According to r2SCAN meta-GGA, RhMoNb₆ [Pm-3] has an imaginary dielectric function ε_2 (interband only) at 0.5 eV of 110, an imaginary dielectric function ε_2 (interband only) at 0.75 eV of 88, an imaginary dielectric function ε_2 (interband only) at 1 eV of 70, an imaginary dielectric function ε_2 (interband only) at 1.25 eV of 59, an imaginary dielectric function ε_2 (interband only) at 1.5 eV of 42 and an imaginary dielectric function ε_2 (interband only) at 2 eV of 36.